r2SCAN meta-GGA gives Na2ThUN4 (P2/m) a Vzz at the Th nucleus of 76.6 ×10²¹ V/m², an EFG asymmetry parameter η at the Th site of 0.49, a magnitude of CQ(Th) of 5760 MHz, a Th NQR frequency ν_NQR (highest line) of 1657 MHz, a Vzz at the U nucleus of 69.6 ×10²¹ V/m² and an EFG asymmetry parameter η at the U site of 0.40. r2SCAN meta-GGA gives ZrAgZn10 (Pmmm) a Vzz at the Zr nucleus of -3.35 ×10²¹ V/m², an EFG asymmetry parameter η at the Zr site of 0.80, a magnitude of CQ(Zr) of 14.3 MHz, a Zr NQR frequency ν_NQR (highest line) of 3.90 MHz, a Vzz at the Ag nucleus of 3.44 ×10²¹ V/m² and an EFG asymmetry parameter η at the Ag site of 0.05. r2SCAN meta-GGA predicts that Mn3Co (Immm) has a Vzz at the Co nucleus of 1.49 ×10²¹ V/m², an EFG asymmetry parameter η at the Co site of 0.88, a magnitude of CQ(Co) of 15.1 MHz and a Co NQR frequency ν_NQR (highest line) of 2.98 MHz. r2SCAN meta-GGA predicts that PbVO2(PO4) (P21/c) has a Vzz at the P nucleus of 2.05 ×10²¹ V/m² and an EFG asymmetry parameter η at the P site of 0.61. r2SCAN+rVV10 gives ScIn4Cl7 (C2/m) a Vzz at the Sc nucleus of 3.27 ×10²¹ V/m², an EFG asymmetry parameter η at the Sc site of 0.42, a magnitude of CQ(Sc) of 17.4 MHz and a Sc NQR frequency ν_NQR (highest line) of 3.66 MHz. r2SCAN+rVV10 gives NbOIBrCl (C2) a Vzz at the Nb nucleus of -22.7 ×10²¹ V/m², an EFG asymmetry parameter η at the Nb site of 0.14, a magnitude of CQ(Nb) of 176 MHz, a Nb NQR frequency ν_NQR (highest line) of 29.2 MHz, a Vzz at the O nucleus of -1.70 ×10²¹ V/m² and an EFG asymmetry parameter η at the O site of 0.36. r2SCAN+rVV10 gives ordered Cs1.5Rb0.5AuSb (Pm) a Vzz at the Rb nucleus of -0.39 ×10²¹ V/m², a magnitude of CQ(Rb) of 1.25 MHz and a Rb NQR frequency ν_NQR (highest line) of 0.626 MHz. r2SCAN meta-GGA predicts that Pd2TeO6 (P42/mnm) has a Vzz at the Te nucleus of -1.22 ×10²¹ V/m² and an EFG asymmetry parameter η at the Te site of 0.72. r2SCAN+U predicts that CuZnP4O12 (C2/c) has a Vzz at the Cu nucleus of -25.0 ×10²¹ V/m², an EFG asymmetry parameter η at the Cu site of 0.07, a magnitude of CQ(Cu) of 133 MHz, a Cu NQR frequency ν_NQR (highest line) of 66.4 MHz, a Vzz at the Zn nucleus of 6.96 ×10²¹ V/m² and an EFG asymmetry parameter η at the Zn site of 0.18. r2SCAN+U predicts that Rb2VO(P2O7) (P212121) has a Vzz at the V nucleus of 8.75 ×10²¹ V/m², an EFG asymmetry parameter η at the V site of 0.12, a magnitude of CQ(V) of 11.0 MHz and a V NQR frequency ν_NQR (highest line) of 2.35 MHz. r2SCAN meta-GGA gives Ca2Au4ZnGe3 (P-4m2) a Vzz at the Ca nucleus of 0.80 ×10²¹ V/m², an EFG asymmetry parameter η at the Ca site of 0.59, a magnitude of CQ(Ca) of 0.789 MHz, a Ca NQR frequency ν_NQR (highest line) of 0.163 MHz, a Vzz at the Zn nucleus of -0.60 ×10²¹ V/m² and an EFG asymmetry parameter η at the Zn site of 0.00. r2SCAN meta-GGA predicts that Ca5Ag2Au (I4/mcm) has a Vzz at the Ag nucleus of -5.08 ×10²¹ V/m² and an EFG asymmetry parameter η at the Ag site of 0.20. r2SCAN+rVV10 gives ordered ZnSnSb1.5As0.5 (C2) a Vzz at the As nucleus of -15.4 ×10²¹ V/m², an EFG asymmetry parameter η at the As site of 0.64, a magnitude of CQ(As) of 116 MHz and an As NQR frequency ν_NQR (highest line) of 61.9 MHz. r2SCAN meta-GGA predicts that Sc3Rh2PdGa3 (P-62m) has a Vzz at the Sc nucleus of 1.81 ×10²¹ V/m², an EFG asymmetry parameter η at the Sc site of 0.16, a magnitude of CQ(Sc) of 9.65 MHz, a Sc NQR frequency ν_NQR (highest line) of 2.06 MHz, a Vzz at the Rh nucleus of 11.7 ×10²¹ V/m² and an EFG asymmetry parameter η at the Rh site of 0.00. r2SCAN meta-GGA gives BaMgAg4Zn2 (R-3m) a Vzz at the Ba nucleus of -10.2 ×10²¹ V/m², an EFG asymmetry parameter η at the Ba site of 0.00, a magnitude of CQ(Ba) of 57.9 MHz, a Ba NQR frequency ν_NQR (highest line) of 29.0 MHz, a Vzz at the Mg nucleus of 0.05 ×10²¹ V/m² and an EFG asymmetry parameter η at the Mg site of 0.00. r2SCAN meta-GGA gives Ti3TaAl2C2 (P3m1) a Vzz at the Ta nucleus of 9.50 ×10²¹ V/m², an EFG asymmetry parameter η at the Ta site of 0.00, a magnitude of CQ(Ta) of 728 MHz and a Ta NQR frequency ν_NQR (highest line) of 156 MHz. r2SCAN meta-GGA predicts that Ba2Rh2Ir3B4 (Fmmm) has a Vzz at the B nucleus of 0.85 ×10²¹ V/m², an EFG asymmetry parameter η at the B site of 0.76, a magnitude of CQ(B) of 0.833 MHz and a B NQR frequency ν_NQR (highest line) of 0.455 MHz. r2SCAN meta-GGA predicts that YMg2Pt9 (R-3m) has a Vzz at the Y nucleus of 10.5 ×10²¹ V/m², an EFG asymmetry parameter η at the Y site of 0.00 and a Vzz at the Mg nucleus of -0.04 ×10²¹ V/m². r2SCAN meta-GGA gives Mg2NiAuN (P4/mmm) a Vzz at the Mg nucleus of -2.33 ×10²¹ V/m², an EFG asymmetry parameter η at the Mg site of 0.04, a magnitude of CQ(Mg) of 11.2 MHz, a Mg NQR frequency ν_NQR (highest line) of 3.36 MHz, a Vzz at the Ni nucleus of -1.21 ×10²¹ V/m² and an EFG asymmetry parameter η at the Ni site of 0.03. r2SCAN meta-GGA gives LaAg2As2 (I4/mmm) a Vzz at the As nucleus of 19.4 ×10²¹ V/m², an EFG asymmetry parameter η at the As site of 0.00, a magnitude of CQ(As) of 146 MHz and an As NQR frequency ν_NQR (highest line) of 72.8 MHz. r2SCAN meta-GGA predicts that Ti6RhTe2 (P-62m) has a Vzz at the Rh nucleus of 16.0 ×10²¹ V/m², an EFG asymmetry parameter η at the Rh site of 0.00, a Vzz at the Te nucleus of -4.27 ×10²¹ V/m² and an EFG asymmetry parameter η at the Te site of 0.00. r2SCAN meta-GGA gives Nb2PdSi2 (C2/m) a Vzz at the Pd nucleus of 3.65 ×10²¹ V/m², an EFG asymmetry parameter η at the Pd site of 0.89, a magnitude of CQ(Pd) of 58.3 MHz and a Pd NQR frequency ν_NQR (highest line) of 15.7 MHz. r2SCAN meta-GGA predicts that CsSi(P2O7)F (P21) has a Vzz at the Cs nucleus of -2.26 ×10²¹ V/m², an EFG asymmetry parameter η at the Cs site of 0.79, a magnitude of CQ(Cs) of 0.188 MHz, a Cs NQR frequency ν_NQR (highest line) of 0.038 MHz, a Vzz at the Si nucleus of -1.12 ×10²¹ V/m² and an EFG asymmetry parameter η at the Si site of 0.26. r2SCAN meta-GGA predicts that CaSc4Au5 (P4/mmm) has a Vzz at the Ca nucleus of -2.03 ×10²¹ V/m², an EFG asymmetry parameter η at the Ca site of 0.00, a magnitude of CQ(Ca) of 2.00 MHz and a Ca NQR frequency ν_NQR (highest line) of 0.429 MHz.